Computed values

| Crystal | Symmetry | Theory | Result |
|---|---|---|---|
| Fe2Co2Al7 | C2/m | DFT-r2SCAN | conventional cell volume (Z = 2) 291.1 Å³; volume per atom 13.23 Å³ |
| Ac3Cu4Si4 | Immm | DFT-PBEsol | unit cell volume (66 atoms) 1326 Å³; volume per atom 20.09 Å³ |
| TlCdF3 | Amm2 | DFT-r2SCAN | volume of the unit cell 172.2 Å³; number of formula units Z 2; volume per atom 17.22 Å³ |
| AgInSe2 | Amm2 | PET-OMat-S (machine-learned potential) | cell volume V 937.3 Å³; number of formula units Z 8 |
| Se6Sn5Zn | Cmm2 | DFT (LDA) | unit cell volume 598.4 Å³; number of formula units Z 2 |
| Au2B2Sr | Fddd | DFT-r2SCAN | unit cell volume 690.5 Å³; number of formula units Z 8 |
| LiBO2 | P3m1 | SevenNet-l3i5 (machine-learned potential) | volume of the conventional unit cell 30.44 Å³; number of formula units Z 1 |
| B2CoMn | P2_1/m | DFT-PBE | unit cell volume 64.32 Å³; number of atoms in the cell 8 |
| K2NaCl3 | P-3m1 | DFT-HSE06 | volume of the conventional unit cell 171.7 Å³; number of atoms in the cell 6 |
| Zr6WPt | I4/mmm | PET-OMAD-S (machine-learned potential) | cell volume 320.4 Å³; number of formula units Z 2 |
| CsO8RbSe2Sr | R3m | MACE-MPA-0 (machine-learned potential) | volume of the conventional unit cell (hexagonal axes) 707.2 Å³; number of atoms in the cell 39 |
| C2Hf3N | Immm | DFT-PBE | cell volume V (12 atoms) 147.1 Å³ |